First-principles data

Cu<sub>2</sub>S<sub>4</sub>SiZn (Pmn2<sub>1</sub>), self-localized hole by r2SCAN (remark: no self-trapped carrier was found) -> trapping energy 0.00 eV
α-S<sub>3</sub>Tb<sub>2</sub>, electron self-trapping by r2SCAN (remark: no self-trapped carrier was found) -> trapping energy 0.00 eV
CaAl2Si2-type BaMg2As2 (P-3m1), self-trapped electron by r2SCAN+rVV10 (remark: no self-trapped carrier was found) -> trapping energy 0.00 eV
Mg<sub>2</sub>O<sub>7</sub>Te<sub>2</sub> (Cm), electron self-trapping by r2SCAN -> trapping energy 1.12 eV, level below conduction band 2.73 eV, distortion energy 1.61 eV
AsGePZn (Cc), electron self-trapping by r2SCAN (remark: no self-trapped carrier was found) -> trapping energy 0.00 eV
CaGe4O9 (C2), self-trapped electron by r2SCAN -> trapping energy 0.19 eV, level below conduction band 2.47 eV, distortion energy 2.28 eV
huntite-type Al<sub>3</sub>B<sub>4</sub>HoO<sub>12</sub>, electron self-trapping by r2SCAN -> trapping energy 1.22 eV, level below conduction band 3.70 eV, distortion energy 2.48 eV
Ca<sub>2</sub>Ge<sub>7</sub>O<sub>16</sub> (P-4b2), electron self-trapping by r2SCAN (remark: no self-trapped carrier was found) -> trapping energy 0.00 eV
Cd<sub>2</sub>HgSe<sub>3</sub> (Cc), electron self-trapping by r2SCAN+rVV10 (remark: no self-trapped carrier was found) -> trapping energy 0.00 eV
SrTeSe2 (Pm), self-trapped hole by r2SCAN+rVV10 (remark: no self-trapped carrier was found) -> trapping energy 0.00 eV
O<sub>6</sub>Sr<sub>3</sub>W (R-3), electron self-trapping by r2SCAN -> trapping energy 0.57 eV, level below conduction band 1.48 eV, distortion energy 0.91 eV
SrY2O4 (Cmcm), self-trapped electron by r2SCAN (remark: no self-trapped carrier was found) -> trapping energy 0.00 eV
Au<sub>3</sub>O<sub>6</sub>Sc (P-1), electron self-trapping by r2SCAN -> trapping energy 0.19 eV, level below conduction band 0.59 eV, distortion energy 0.40 eV
B<sub>2</sub>CS (I-42d), self-localized hole by r2SCAN (remark: no self-trapped carrier was found) -> trapping energy 0.00 eV
M'-LuTaO4 (P2/c), self-trapped hole by r2SCAN -> trapping energy 0.47 eV, level above valence band 1.81 eV, distortion energy 1.34 eV
CaHfO<sub>7</sub>Ti<sub>2</sub> (P-1), electron self-trapping by r2SCAN -> trapping energy 0.59 eV, level below conduction band 1.34 eV, distortion energy 0.75 eV, hopping barrier 0.29 eV